HSE06+SOC predicts that CsPbBr3 (P4/mbm) has a undoped Seebeck coefficient (a, 900 K) of 64 μV/K and a undoped Seebeck coefficient (c, 900 K) of -102 μV/K.
r2SCAN+SOC predicts that Sn2P2S6 (R-3) has a undoped Seebeck coefficient (900 K) of -48 μV/K.
HSE06+SOC predicts that rhombohedral N2 Sc1 Y1 (R-3m) has a undoped Seebeck coefficient (600 K) of -312 μV/K and a undoped Seebeck coefficient (900 K) of -212 μV/K.
HSE06+SOC gives triclinic Sr2Sn(Se4)(OH)6·6H2O (P-1) a undoped Seebeck coefficient (best conducting, 900 K) of -825 μV/K, a undoped Seebeck coefficient (second, 900 K) of 60 μV/K and a undoped Seebeck coefficient (third, 900 K) of 939 μV/K.
HSE06+SOC predicts that tetragonal B2 C2 Ca1 (I4/mcm) has a undoped Seebeck coefficient (a, 600 K) of 155 μV/K, a undoped Seebeck coefficient (a, 900 K) of 92 μV/K, a undoped Seebeck coefficient (c, 600 K) of -226 μV/K and a undoped Seebeck coefficient (c, 900 K) of -150 μV/K.
r2SCAN+SOC gives rhombohedral Bi2 S3 Sb2 (R-3m) (remark: The undoped crystal's own electrons and holes change the coefficient by 10 μV/K or more up to 10¹⁸ per cm³ at 300 K, up to 10²⁰ at 600 K and up to 10²⁰ at 900 K, and the second set's often at heavier doping and lower temperature too. Those values, of which some even have their sign reversed, hang on the gap, and on giving electrons and holes the same relaxation time. r2SCAN usually makes a gap too narrow. HSE06 gives these bands a gap of 0.20 eV) a undoped Seebeck coefficient (a, 300 K) of -17 μV/K, a undoped Seebeck coefficient (a, 600 K) of -21 μV/K, a undoped Seebeck coefficient (a, 900 K) of -32 μV/K, a undoped Seebeck coefficient (c, 600 K) of -28 μV/K and a undoped Seebeck coefficient (c, 900 K) of -56 μV/K.
r2SCAN+SOC gives D022 NbAl3 (I4/mmm) (remark: The undoped crystal's own electrons and holes change the coefficient by 10 μV/K or more up to 10²¹ per cm³ at 300 K, up to 10²¹ at 600 K and up to 10²¹ at 900 K, and the second set's often at heavier doping and lower temperature too. Those values hang on the overlap, and on giving electrons and holes the same relaxation time. HSE06 gives these bands no gap) a undoped Seebeck coefficient (300 K) of 1 μV/K, a undoped Seebeck coefficient (600 K) of 14 μV/K and a undoped Seebeck coefficient (900 K) of 19 μV/K.
r2SCAN+SOC gives tetragonal Ba1 Mg4 Si3 (P4/mmm) (remark: The undoped crystal's own electrons and holes change the coefficient by 10 μV/K or more up to 10²¹ per cm³ at 300 K, up to 10²¹ at 600 K and up to 10²¹ at 900 K, and the second set's often at heavier doping and lower temperature too. Those values hang on the overlap, and on giving electrons and holes the same relaxation time. r2SCAN can close a real gap. HSE06 gives these bands no gap) a undoped Seebeck coefficient (a, 300 K) of 18 μV/K, a undoped Seebeck coefficient (a, 600 K) of 34 μV/K, a undoped Seebeck coefficient (a, 900 K) of 35 μV/K, a undoped Seebeck coefficient (c, 300 K) of 51 μV/K and a undoped Seebeck coefficient (c, 900 K) of 75 μV/K.
HSE06 hybrid DFT predicts that cubic praseodymium monobismuthide (PrBi) (Fm-3m) has a undoped Seebeck coefficient (300 K) of -4 μV/K, a undoped Seebeck coefficient (600 K) of -7 μV/K and a undoped Seebeck coefficient (900 K) of -10 μV/K.
r2SCAN+SOC predicts that orthorhombic Cu1 S1 Se2 Sr1 Y1 (Cmcm) has a undoped Seebeck coefficient (a, 900 K) of -384 μV/K, a undoped Seebeck coefficient (b, 900 K) of -273 μV/K and a undoped Seebeck coefficient (c, 900 K) of -294 μV/K.
r2SCAN+SOC gives orthorhombic Ba1 Cu1 S2 Se1 Y1 (Cmcm) a undoped Seebeck coefficient (a, 900 K) of -348 μV/K and a undoped Seebeck coefficient (b, 900 K) of -632 μV/K.
r2SCAN+SOC gives Bi4SeS5 (C2/m) (remark: The undoped crystal's own electrons and holes change the coefficient by 10 μV/K or more up to 10¹⁸ per cm³ at 300 K, up to 10²⁰ at 600 K and up to 10²⁰ at 900 K, and the second set's often at heavier doping and lower temperature too. Those values, of which some even have their sign reversed, hang on the gap, and on giving electrons and holes the same relaxation time. r2SCAN usually makes a gap too narrow. HSE06 gives these bands a gap of 0.44 eV) a undoped Seebeck coefficient (third, 300 K) of 411 μV/K, a undoped Seebeck coefficient (third, 600 K) of 351 μV/K and a undoped Seebeck coefficient (third, 900 K) of 285 μV/K.